Computed values

Q: What does phonons alone in r2SCAN, at 300 K give for SnPd₂Lu (Fm3̄m)?
A: The mean free path of electrons at 300 K in r2SCAN is 4.3 nm.

Q: What does phonons alone in r2SCAN, at 300 K give for MgLi₂Si (Fm3̄m)?
A: The mean free path of electrons at 300 K in r2SCAN is 11.3 nm.